HSE06+D3 gives delafossite CuGaO2 (space group R-3m) a unit cell volume (hexagonal axes, 12 atoms) of 128.4 Å³ and a volume per atom of 10.70 Å³.
DFT (r2SCAN) predicts that Cu2PtSi (space group Pmmn, No. 59) has a unit cell volume of 101.0 Å³, a number of atoms in the cell of 8 and a volume per atom of 12.62 Å³.
DFT (PBE) gives NiFeCrO4 (space group Imma) a cell volume V of 287.6 Å³ and a number of formula units Z of 4.
vdW-DF-cx gives LiICl2 (space group P63/mmc, No. 194) a cell volume V (Z = 2) of 211.8 Å³.
TPSS predicts that Ni3In (space group Pm-3m) has a unit cell volume (Z = 1) of 50.67 Å³.
DFT (PBEsol) predicts that cubic GaN has a unit cell volume (8 atoms) of 91.01 Å³.
PET-OMat-S (machine-learned potential) gives Y2AgSn (space group Fm-3m, No. 225) a volume of the unit cell (16 atoms) of 404.3 Å³.
r2SCAN+rVV10 gives TaReSi (space group P-62m, No. 189) a volume of the conventional unit cell of 131.8 Å³ and a number of atoms in the cell of 9.